Q: What does r²SCAN give for Ca₃AuN in R3̄c, no. 167?
A: The net magnetic moment is 0.00 μB per formula unit.

Q: What does HSE06 give for LaNdRh₄Pt₆ in Immm, no. 71 (remark: another spin order may be lower)?
A: The total spin moment is 0.93 μB/formula unit.